[PBEsol] monoclinic Ca2Cr3O8 (C2/m, No. 12) (remark: another spin order may be lower): magnetic moment = 6.00 μB per formula unit
[PBE] monoclinic Cu2CoNi (P2/m, No. 10) (remark: another spin order may be lower): net magnetic moment = 2.13 μB per formula unit
[r2SCAN+rVV10] 1T-CrTe2 (P-3m1, No. 164): magnetic moment = 2.57 μB/formula unit
[r2SCAN] cubic Hf26Fe (I23, No. 197) (remark: the magnetic order is undecided): total magnetic moment per formula unit = 0.01 μB
[r2SCAN+D4] GeIr3Te2 (P-3m1): net magnetic moment = 0.00 μB/formula unit
[r2SCAN] orthorhombic Li5InS4 (I222, No. 23): total magnetic moment = 0.00 μB/formula unit
[PBEsol] cubic FeIrAl2 (Fm-3m, No. 225): net magnetic moment = 0.21 μB/formula unit
[r2SCAN] monoclinic FeCr2N3 (C2/m, No. 12): magnetic moment per formula unit = 0.00 μB
[r2SCAN+rVV10] rhombohedral SrSn6 (R-3m, No. 166): total spin moment per formula unit = 0.00 μB
[r2SCAN] rhombohedral K2MoBr6 (R-3, No. 148) (remark: another spin order may be lower): net moment = 2.00 μB/formula unit
[r2SCAN] tetragonal Sr2Mn2ZnAs2O2 (I4/mmm, No. 139): net moment per formula unit = 0.00 μB
[r2SCAN+rVV10] trigonal YZr2As3 (P-3m1, No. 164): magnetic moment = 0.00 μB per formula unit
[PBE] orthorhombic MnFePtPd5 (Pmmm, No. 47) (remark: another spin order may be lower): net moment per formula unit = 8.79 μB
[PBEsol+SOC] tetragonal UAsTe (I4/mmm, No. 139) (remark: doubtful; other calculations of this phase find no net moment): magnetic moment = 1.41 μB per formula unit
[r2SCAN] tetragonal Hf2MnCo (P4/mmm, No. 123): total magnetic moment = 0.27 μB per formula unit
[HSEsol] MgMnCo2 (R-3m) (remark: another spin order may be lower): net moment = 3.41 μB/formula unit
[r2SCAN] hexagonal Y2Si5 (P-62m, No. 189): magnetic moment per formula unit = 0.00 μB
[r2SCAN] monoclinic Rb2CaCu3F12 (C2/m, No. 12): magnetic moment = 1.55 μB per formula unit
[r2SCAN+rVV10] rhombohedral Sc3SbTe2 (R-3m, No. 166): magnetic moment per formula unit = 0.00 μB
[r2SCAN+rVV10] rhombohedral FeCo3Ni (R3m, No. 160) (remark: another spin order may be lower): net magnetic moment = 8.99 μB/formula unit
[r2SCAN] Ca7Ge6 (Pnma) (remark: the magnetic order is undecided): total magnetic moment = 0.51 μB/formula unit
[HSE06+D3] rhombohedral CdGaPS (R3m, No. 160): net moment per formula unit = 0.00 μB
[r2SCAN] trigonal Y9Hf10N20 (P-3m1, No. 164): total magnetic moment per formula unit = 0.00 μB
[PBEsol] CeAuSb2 (P4/nmm): total magnetic moment per formula unit = 0.47 μB